{"formula": "Hf5SSe9", "sg": "P3m1, no. 156", "case": "neutral copper interstitial, 60-atom simulation cell", "xc": "r²SCAN+D3(BJ)-ATM", "remark": "doubtful", "net spin moment of the cell [μB]": 0.331, "largest spin moment on one atom [μB]": 0.041}
{"formula": "Sr3SbO6", "sg": "R-3", "xc": "DFT (r2SCAN)", "net moment [μB per atom]": 0.10}